Formula & Symmetry & Theory & Remark & Total spin moment per formula unit [μB] \\
\hline
CrFe3As3 & C2/m & r2SCAN+rVV10 & the magnetic order is undecided & 10.93 \\
Ba2TiReO6 & P4/mmm & r2SCANh & - & 0.00 \\
SrCrF6 & P312 & PBEsol+U & another spin order may be lower & 2.0 \\
TlNbSe2 & P-6m2 & r2SCAN+rVV10 & - & 0.00 \\
WTi$_{6}$O$_{12}$ & R-3, no. 148 & HISS & another spin order may be lower & 6.00 \\
Ni$_{7}$O$_{8}$ & C2/m, no. 12 & r2SCAN+U & - & 0.00 \\
TlCsF$_{2}$ & P2$_{1}$/m, no. 11 & r2SCAN meta-GGA & - & 0.00 \\
HgI$_{2}$O$_{6}$ & Pca2$_{1}$, no. 29 & r2SCAN+rVV10 & - & 0.00 \\
Co$_{6}$Pt$_{2}$Fe & C2/m, no. 12 & DFT (PBEsol) & another spin order may be lower & 13.32 \\
Co3Ga & P4/mmm & r2SCAN meta-GGA & - & 5.1 \\
TaKN$_{2}$ & P4/nmm, no. 129 & r2SCAN meta-GGA & - & 0.00 \\
RhHgF$_{6}$ & R-3, no. 148 & r2SCAN meta-GGA & - & 0.00 \\
KHgNO$_{3}$Br$_{2}$ & P6$_{3}$/mmc, no. 194 & r2SCAN+rVV10 & - & 0.00 \\
ZnBeTe2 & Pmc21 & r2SCAN meta-GGA & - & 0.00 \\
Ti4NiBe & P4/mmm & r2SCAN+rVV10 & - & 0.00 \\
PaRbS$_{3}$ & C2/m, no. 12 & r2SCAN meta-GGA & - & 0.00 \\